{"formula": "PtSc2As", "sg": "P21/m, monoclinic", "xc": "r²SCAN", "ΔHf [eV/atom]": -1.33}
{"formula": "AlBiBa2Se5", "sg": "Cmc21, orthorhombic", "xc": "r²SCAN+rVV10", "ΔHf [eV/atom]": -1.53}
{"formula": "AlTi2O", "sg": "P63/mmc, hexagonal", "xc": "WC", "remark": "doubtful: it includes the strain energy of another functional's geometry", "ΔHf [eV/atom]": -1.55}
{"formula": "Fr2KScF6", "sg": "Fm-3m", "xc": "r²SCAN", "ΔHf [eV/atom]": -3.56}